According to r2SCAN meta-GGA, the Mo 3d XPS peak of molybdenum selenide (Mo<sub>9</sub>Se<sub>11</sub>) (space group Cmcm) (reference: molybdenum, in space group 229) has a binding energy relative to the Fermi level of 227.17 eV, a core-level shift of -0.73 eV, a ΔBE (initial-state contribution) of -0.59 eV and a final-state contribution to the CLS of -0.14 eV. At the r2SCAN meta-GGA level, a random alloy of V0.233Mn0.767B (space group Cmcm) shows a mixing enthalpy ΔH<sub>mix</sub> of 34.7 meV per atom, a regular-solution interaction parameter of 0.388 eV per shared site, a net spin magnetic moment per atom of 0.80 μ_B/atom, a calculated density of 6.29 g/cm^3 and an excess volume relative to Vegard's law of 0.7 %. According to r²SCAN+U, CaMn3V4O12 (space group C2/m) has an elastic modulus c<sub>11</sub> of 373 GPa, an elastic modulus c<sub>12</sub> of 146 GPa, an elastic modulus c<sub>13</sub> of 146 GPa, an elastic modulus c<sub>22</sub> of 318 GPa, an elastic modulus c<sub>23</sub> of 137 GPa and an elastic modulus c<sub>33</sub> of 356 GPa. According to r2SCAN meta-GGA, the (110) surface of Ca5Pd2Au (space group I4/mcm) (ending in half a plane of Pd over 2 Ca and, on the other side, ending in half a plane of Pd over Ca4Pd2) has a mean E<sub>surf</sub> of 0.81 J/m^2 and an isotropic part of the mean tensile surface stress of 0.3 N/m. At the r2SCAN meta-GGA level, La6Al2GeS14 (space group P3) shows a shear elastic modulus of 31.2 GPa, an elastic modulus (E) of 80.0 GPa, a Poisson coefficient of 0.28, a calculated density of 4.30 g/cm^3, a bulk modulus of 60.5 GPa and a universal elastic anisotropy (A<sub>U</sub>) of 0.26. At the RPA+ on HSE06's orbitals level, vacancy-mediated Zn diffusion on the Al sublattice in aluminium arsenide (AlAs) (zinc-blende, q = -4) (remark: The guest and the vacancy have formal charges of one sign, so they may repel, and be kept together only by the definition; this method missed its lab check) shows a migration energy for three-dimensional diffusion of 1.78 eV. According to r2SCAN meta-GGA, lanthanum copper fluoride (LaCuF<sub>6</sub>) (space group R-3) has a ΔE<sub>hull</sub> of 79 meV per atom, an E<sub>coh</sub> per atom of 4.64 eV per atom and a calculated density of 4.55 g/cm^3. At the r2SCAN meta-GGA level, magnesium scandium tantalum nitride (Mg<sub>2</sub>ScTa<sub>3</sub>N<sub>6</sub>) (space group C2/m) shows a spectral width of the hyperbolic regime of 0.90 eV and an average imaginary part of the interband relative permittivity (800–2500 nm) of 14. According to r2SCAN meta-GGA, the La-Ag-Au compound La<sub>4</sub>AgAu<sub>3</sub> (space group Pmm2) has a real relative permittivity (n² − k²) at 633 nm of -9.5 and an imaginary part of the dielectric function at 633 nm of 12. According to r²SCAN+SOC, C<sub>22</sub>H<sub>30</sub>CuN<sub>4</sub>O<sub>14</sub>S<sub>2</sub> (space group P-1) has a Cu orbital moment for magnetization along [1 −0.16 0.28] of 0.021 Bohr magnetons and a Cu orbital moment for magnetization along [0.73 1 0.33] of 0.022 Bohr magnetons. At the r2SCAN meta-GGA level, the Sr-Mg-Ga compound Sr<sub>12</sub>MgGa<sub>6</sub> (space group Im-3) shows a net spin moment of 0.02 μ_B/atom. At the HISS level, C<sub>10</sub>H<sub>10</sub>Br<sub>4</sub>N<sub>2</sub>Pt (space group C2/m) shows a computed lowest direct band-gap energy E<sub>dir</sub> of 2.293 eV. At the Boltzmann equation in r²SCAN level, Rb<sub>2</sub>SeCl<sub>6</sub> (space group Fm-3m) shows a mean phonon Γ/ω (r2SCAN, 300 K) of 11.2 %. According to r²SCAN+rVV10, NdTe(100) (Fm-3m) grown on PdGa(100) (P2<sub>1</sub>3) has a work of interfacial separation of 1.40 J/m^2, a minimum distance across the interface d<sub>min</sub> of 2.71 angstrom and a Φ(NdTe) − Φ(PdGa) of -1.15 eV. At the Meep, on r²SCAN+rVV10 with the gap of HSE06 level, Cr2F5 (space group C2/c) shows an extinction ratio of the wire grid at 193 nm of 1.0 dB and a wire-grid transmittance T at λ = 193 nm of 89 %. At the r2SCAN meta-GGA level, the Sr-Cu-Ga compound SrCuGa (space group P2<sub>1</sub>3) shows a plasma energy ħω_p of 2.48 eV, an rms band velocity at the Fermi level of 4.84 ×10⁵ m/s and a bulk resistivity × electron mean free path of 41.4 ×10⁻¹⁶ Ω m².